{"compound": "Sc-Pd-Pt compound Sc4Pd5Pt", "space_group": "C2/m, monoclinic", "method": "r²SCAN", "intensity reflection coefficient at 450 nm [%]": 41, "intensity reflection coefficient at 550 nm [%]": 48, "intensity reflection coefficient at 633 nm [%]": 50, "intensity reflection coefficient at 650 nm [%]": 50}
{"compound": "Ti-Cu-Zn compound TiCuZn", "space_group": "P4/nmm, tetragonal", "method": "r²SCAN", "intensity reflection coefficient at 450 nm [%]": 60, "intensity reflection coefficient at 550 nm [%]": 67, "intensity reflection coefficient at 633 nm [%]": 66, "intensity reflection coefficient at 650 nm [%]": 65}
{"compound": "silver antimonide (Ag3Sb)", "space_group": "Pmmn, orthorhombic", "method": "r²SCAN", "intensity reflection coefficient at 450 nm [%]": 60, "intensity reflection coefficient at 550 nm [%]": 60, "intensity reflection coefficient at 633 nm [%]": 58, "intensity reflection coefficient at 650 nm [%]": 57}
{"compound": "La-Y-Co-Cu compound LaYCoCu", "space_group": "Amm2, orthorhombic", "method": "r²SCAN", "intensity reflection coefficient at 450 nm [%]": 49, "intensity reflection coefficient at 550 nm [%]": 55, "intensity reflection coefficient at 633 nm [%]": 56, "intensity reflection coefficient at 650 nm [%]": 56}
{"compound": "La-Au-Zn-Al compound La2AuZn4Al3", "space_group": "P-4m2, tetragonal", "method": "r²SCAN", "intensity reflection coefficient at 450 nm [%]": 54, "intensity reflection coefficient at 550 nm [%]": 56, "intensity reflection coefficient at 633 nm [%]": 57, "intensity reflection coefficient at 650 nm [%]": 57}
{"compound": "yttrium bismuth antimonide (Y3BiSb2)", "space_group": "Immm, orthorhombic", "method": "r²SCAN+rVV10", "intensity reflection coefficient at 450 nm [%]": 39, "intensity reflection coefficient at 550 nm [%]": 40, "intensity reflection coefficient at 633 nm [%]": 40, "intensity reflection coefficient at 650 nm [%]": 40}
{"compound": "SrRhPdSn2", "space_group": "P4/nmm", "method": "r²SCAN", "intensity reflection coefficient at 450 nm [%]": 50, "intensity reflection coefficient at 550 nm [%]": 60, "intensity reflection coefficient at 633 nm [%]": 64, "intensity reflection coefficient at 650 nm [%]": 64}
{"compound": "SrScPt2Al", "space_group": "I-4m2", "method": "r²SCAN", "intensity reflection coefficient at 450 nm [%]": 39, "intensity reflection coefficient at 550 nm [%]": 44, "intensity reflection coefficient at 633 nm [%]": 46, "intensity reflection coefficient at 650 nm [%]": 48}